Sn3SiGe4 (space group Fmm2, No. 42) by GFN1-xTB (tight binding) → conventional cell volume 838.1 Å³, number of formula units Z 4
Sc2Ni3Rh3 (space group Pmmm, No. 47) by r2SCAN → conventional cell volume (Z = 1) 110.0 Å³